According to PET-OMAD-S (machine-learned potential), ordered Hf0.5Zr0.5O2 [P2/c] has a conventional cell volume of 167.7 Å³, a number of atoms in the cell of 12 and a volume per atom of 13.98 Å³.
According to r²SCAN, Sr3Ga2(SeO3)6 [R-3c] has a conventional cell volume (hexagonal axes) of 2600 Å³ and a number of atoms in the cell of 174.